Computed values

r2SCAN+D4 run on AuCN (P6mm) finished: E_form = 0.36 eV atom⁻¹
r²SCAN run on Ca2AgSi3 (Fmmm) finished: theoretical density = 3.51 g/cm³, energy above the lowest-energy combination of other phases = -80 meV per atom, cohesive energy per atom = 4.02 eV atom⁻¹, density of states at the Fermi level = 0.13 per eV per atom
GGA-PBE run on BaPbHf2O6 (I4mm) finished: volume per atom = 14.6 Å³/atom
r²SCAN run on MnCu2P2 (P-3m1) finished: theoretical density = 5.64 g/cm³, energy above the lowest-energy combination of other phases = 67 meV per atom, cohesive energy per atom = 3.79 eV atom⁻¹, density of states at the Fermi level = 0.33 per eV per atom